First-principles data

Compound, Symmetry, Functional, Result
BaCoRuP₂, "I4̄m2, #119", r2SCAN meta-GGA, energy above hull 6 meV/atom; cohesive energy 4.93 eV/atom; states at Fermi level 0.32 per eV per atom; unenhanced Sommerfeld coefficient 3.80 mJ/(mol K²); density 6.34 g/cm³
Co3Ni4, R3, PBEsol+DMFT, electronic heat capacity coefficient γ 128.87 mJ/(mol K²)